Calculated properties

[r2SCAN] SnLa2Si2 (space group Cmmm): EFG Vzz (La) = 4.85 ×10²¹ V/m², (Vxx − Vyy)/Vzz at the La site = 0.32, size of the La NMR quadrupolar coupling CQ = 24.2 MHz, highest zero-field quadrupole resonance frequency of the La nuclei = 5.13 MHz, EFG Vzz (Sn) = -23.5 ×10²¹ V/m², (Vxx − Vyy)/Vzz at the Sn site = 0.85
[r2SCAN] Au3Ir3La8N (space group R-3m): EFG Vzz (N) = 0.16 ×10²¹ V/m², (Vxx − Vyy)/Vzz at the N site = 0.00, size of the N NMR quadrupolar coupling CQ = 0.080 MHz, highest zero-field quadrupole resonance frequency of the N nuclei = 0.060 MHz
[r2SCAN+rVV10] YAsOSe2 (space group P4/nmm): EFG Vzz (Y) = 6.63 ×10²¹ V/m², (Vxx − Vyy)/Vzz at the Y site = 0.00, EFG Vzz (As) = -7.21 ×10²¹ V/m², (Vxx − Vyy)/Vzz at the As site = 0.00, size of the As NMR quadrupolar coupling CQ = 54.2 MHz, highest zero-field quadrupole resonance frequency of the As nuclei = 27.1 MHz
[r2SCAN] TiV2Al3 (space group Cmmm): EFG Vzz (Ti) = 2.87 ×10²¹ V/m², (Vxx − Vyy)/Vzz at the Ti site = 0.00, size of the Ti NMR quadrupolar coupling CQ = 17.1 MHz, highest zero-field quadrupole resonance frequency of the Ti nuclei = 3.67 MHz, EFG Vzz (V) = 2.10 ×10²¹ V/m², (Vxx − Vyy)/Vzz at the V site = 0.36
[r2SCAN] BaZn2V2O8 (space group R-3): EFG Vzz (Ba) = 1.91 ×10²¹ V/m², (Vxx − Vyy)/Vzz at the Ba site = 0.00, size of the Ba NMR quadrupolar coupling CQ = 10.9 MHz, highest zero-field quadrupole resonance frequency of the Ba nuclei = 5.44 MHz, EFG Vzz (Zn) = -0.38 ×10²¹ V/m², (Vxx − Vyy)/Vzz at the Zn site = 0.00
[r2SCAN+U] PuKCl5 (space group C2/c): EFG Vzz (K) = -0.42 ×10²¹ V/m², (Vxx − Vyy)/Vzz at the K site = 0.41, size of the K NMR quadrupolar coupling CQ = 0.616 MHz, highest zero-field quadrupole resonance frequency of the K nuclei = 0.317 MHz
[r2SCAN] Sn2FeY6 (space group P-62m): EFG Vzz (Fe) = -0.45 ×10²¹ V/m², (Vxx − Vyy)/Vzz at the Fe site = 0.00, EFG Vzz (Sn) = 2.24 ×10²¹ V/m², (Vxx − Vyy)/Vzz at the Sn site = 0.00
[r2SCAN] LaYIr (space group C2/m): EFG Vzz (La) = 12.6 ×10²¹ V/m², (Vxx − Vyy)/Vzz at the La site = 0.02, size of the La NMR quadrupolar coupling CQ = 62.9 MHz, highest zero-field quadrupole resonance frequency of the La nuclei = 13.5 MHz, EFG Vzz (Y) = -1.16 ×10²¹ V/m², (Vxx − Vyy)/Vzz at the Y site = 0.63
[r2SCAN] U2CaO7 (space group R-3m): EFG Vzz (Ca) = -0.63 ×10²¹ V/m², (Vxx − Vyy)/Vzz at the Ca site = 0.00, size of the Ca NMR quadrupolar coupling CQ = 0.620 MHz, highest zero-field quadrupole resonance frequency of the Ca nuclei = 0.133 MHz, EFG Vzz (U) = 14.3 ×10²¹ V/m², (Vxx − Vyy)/Vzz at the U site = 0.00
[r2SCAN+U] MnMgLa2Sr2O8 (space group P4/mmm): EFG Vzz (Sr) = -6.65 ×10²¹ V/m², (Vxx − Vyy)/Vzz at the Sr site = 0.00, size of the Sr NMR quadrupolar coupling CQ = 49.1 MHz, highest zero-field quadrupole resonance frequency of the Sr nuclei = 8.18 MHz, EFG Vzz (La) = -2.74 ×10²¹ V/m², (Vxx − Vyy)/Vzz at the La site = 0.00
[r2SCAN] Zn7Cu2Ni2 (space group Imm2): EFG Vzz (Ni) = 1.07 ×10²¹ V/m², (Vxx − Vyy)/Vzz at the Ni site = 0.95, size of the Ni NMR quadrupolar coupling CQ = 4.18 MHz, highest zero-field quadrupole resonance frequency of the Ni nuclei = 2.38 MHz
[r2SCAN] Zn3Co2Sr (space group P6/mmm): EFG Vzz (Sr) = 13.4 ×10²¹ V/m², (Vxx − Vyy)/Vzz at the Sr site = 0.05, size of the Sr NMR quadrupolar coupling CQ = 99.1 MHz, highest zero-field quadrupole resonance frequency of the Sr nuclei = 16.5 MHz, EFG Vzz (Co) = 1.23 ×10²¹ V/m², (Vxx − Vyy)/Vzz at the Co site = 0.30
[r2SCAN+rVV10] La4RhTe3 (space group P2/c): EFG Vzz (Rh) = 13.1 ×10²¹ V/m², (Vxx − Vyy)/Vzz at the Rh site = 0.04
[r2SCAN] SnAlZr6 (space group P4/mmm): EFG Vzz (Al) = -0.38 ×10²¹ V/m², (Vxx − Vyy)/Vzz at the Al site = 0.00, size of the Al NMR quadrupolar coupling CQ = 1.36 MHz, highest zero-field quadrupole resonance frequency of the Al nuclei = 0.409 MHz, EFG Vzz (Sn) = -1.21 ×10²¹ V/m², (Vxx − Vyy)/Vzz at the Sn site = 0.00
[r2SCAN+rVV10] Fr3KTe2O6 (space group P-3m1): EFG Vzz (K) = -0.76 ×10²¹ V/m², (Vxx − Vyy)/Vzz at the K site = 0.00, size of the K NMR quadrupolar coupling CQ = 1.11 MHz, highest zero-field quadrupole resonance frequency of the K nuclei = 0.553 MHz, EFG Vzz (Te) = -36.9 ×10²¹ V/m², (Vxx − Vyy)/Vzz at the Te site = 0.00
[r2SCAN] ordered Ta0.25Nb0.75V2 (space group P3m1): EFG Vzz (Ta) = 5.19 ×10²¹ V/m², (Vxx − Vyy)/Vzz at the Ta site = 0.00, size of the Ta NMR quadrupolar coupling CQ = 398 MHz, highest zero-field quadrupole resonance frequency of the Ta nuclei = 85.2 MHz
[r2SCAN] PtHfMg (space group Pnma): EFG Vzz (Mg) = -0.25 ×10²¹ V/m², (Vxx − Vyy)/Vzz at the Mg site = 0.43, size of the Mg NMR quadrupolar coupling CQ = 1.20 MHz, highest zero-field quadrupole resonance frequency of the Mg nuclei = 0.348 MHz
[r2SCAN] PdMgCa2 (space group P4/mmm): EFG Vzz (Ca) = 0.51 ×10²¹ V/m², (Vxx − Vyy)/Vzz at the Ca site = 0.00, size of the Ca NMR quadrupolar coupling CQ = 0.502 MHz, highest zero-field quadrupole resonance frequency of the Ca nuclei = 0.108 MHz, EFG Vzz (Mg) = 0.02 ×10²¹ V/m², EFG Vzz (Pd) = -2.37 ×10²¹ V/m²
[r2SCAN] PaF4 (space group P-421c): EFG Vzz (F) = 6.26 ×10²¹ V/m², (Vxx − Vyy)/Vzz at the F site = 0.01
[r2SCAN] orthorhombic PtSi: EFG Vzz (Si) = -2.99 ×10²¹ V/m², (Vxx − Vyy)/Vzz at the Si site = 0.89
[r2SCAN] BiCa2O4 (space group Fd-3m): EFG Vzz (Ca) = 1.28 ×10²¹ V/m², (Vxx − Vyy)/Vzz at the Ca site = 0.00, size of the Ca NMR quadrupolar coupling CQ = 1.26 MHz, highest zero-field quadrupole resonance frequency of the Ca nuclei = 0.270 MHz, EFG Vzz (O) = 10.4 ×10²¹ V/m², (Vxx − Vyy)/Vzz at the O site = 0.00
[r2SCAN] HfNaKF6 (space group P-31c): EFG Vzz (F) = 2.69 ×10²¹ V/m², (Vxx − Vyy)/Vzz at the F site = 0.20
[r2SCAN] Pd3FeKO8 (space group Cm): EFG Vzz (K) = 3.29 ×10²¹ V/m², (Vxx − Vyy)/Vzz at the K site = 0.36, size of the K NMR quadrupolar coupling CQ = 4.79 MHz, highest zero-field quadrupole resonance frequency of the K nuclei = 2.45 MHz, EFG Vzz (Fe) = -2.34 ×10²¹ V/m², (Vxx − Vyy)/Vzz at the Fe site = 0.22
[r2SCAN+rVV10] AmRa2S6 (space group P42/nmc): EFG Vzz (Ra) = 14.2 ×10²¹ V/m², (Vxx − Vyy)/Vzz at the Ra site = 0.06
[r2SCAN] Au3V12Ge (space group Pmmm): EFG Vzz (Ge) = 1.86 ×10²¹ V/m², (Vxx − Vyy)/Vzz at the Ge site = 0.99, size of the Ge NMR quadrupolar coupling CQ = 8.81 MHz, highest zero-field quadrupole resonance frequency of the Ge nuclei = 1.35 MHz
[r2SCAN] LaZr3F15 (space group R3m): EFG Vzz (La) = -6.64 ×10²¹ V/m², (Vxx − Vyy)/Vzz at the La site = 0.00, size of the La NMR quadrupolar coupling CQ = 33.1 MHz, highest zero-field quadrupole resonance frequency of the La nuclei = 7.09 MHz, EFG Vzz (Zr) = 10.5 ×10²¹ V/m², (Vxx − Vyy)/Vzz at the Zr site = 0.82
[r2SCAN] Sr2Cu4AgSb3 (space group P-4m2): EFG Vzz (Sr) = 1.62 ×10²¹ V/m², (Vxx − Vyy)/Vzz at the Sr site = 0.13, size of the Sr NMR quadrupolar coupling CQ = 11.9 MHz, highest zero-field quadrupole resonance frequency of the Sr nuclei = 1.98 MHz, EFG Vzz (Ag) = 9.20 ×10²¹ V/m², (Vxx − Vyy)/Vzz at the Ag site = 0.00
[r2SCAN] MnCa2As2 (space group Ibam): EFG Vzz (Ca) = -1.10 ×10²¹ V/m², (Vxx − Vyy)/Vzz at the Ca site = 0.77, size of the Ca NMR quadrupolar coupling CQ = 1.08 MHz, highest zero-field quadrupole resonance frequency of the Ca nuclei = 0.217 MHz, EFG Vzz (Mn) = 1.50 ×10²¹ V/m², (Vxx − Vyy)/Vzz at the Mn site = 0.60
[r2SCAN] CaRhSn (space group Pnma): EFG Vzz (Sn) = 8.84 ×10²¹ V/m², (Vxx − Vyy)/Vzz at the Sn site = 0.79
[r2SCAN+rVV10] Rb11O5I (space group C2/m): EFG Vzz (I) = 11.3 ×10²¹ V/m², (Vxx − Vyy)/Vzz at the I site = 0.64, size of the I NMR quadrupolar coupling CQ = 188 MHz, highest zero-field quadrupole resonance frequency of the I nuclei = 53.0 MHz
[r2SCAN] Ir3Mn (space group Pmm2): EFG Vzz (Mn) = 2.06 ×10²¹ V/m², size of the Mn NMR quadrupolar coupling CQ = 16.4 MHz, highest zero-field quadrupole resonance frequency of the Mn nuclei = 4.92 MHz
[r2SCAN] Cu6BaP4 (space group I4/mmm): EFG Vzz (Ba) = -4.67 ×10²¹ V/m², (Vxx − Vyy)/Vzz at the Ba site = 0.00, size of the Ba NMR quadrupolar coupling CQ = 26.6 MHz, highest zero-field quadrupole resonance frequency of the Ba nuclei = 13.3 MHz